Calculated properties

Li2MnN2 (lithium manganese nitride) (space group P4_2/nmc, No. 137) | r²SCAN | E_f -0.45 eV per atom
ZnMnTi2O6 (space group R3) | r2SCAN+U | net magnetization 0.00 μB/atom